Calculated properties

## NiCoO2 [R-3m], +2.4% biaxial strain in the (0001) plane
rigid-ion Morse (force field) results
energy relative to the unstrained cell: 6.691 meV/atom
mean in-plane stress, positive in tension: 3.195 GPa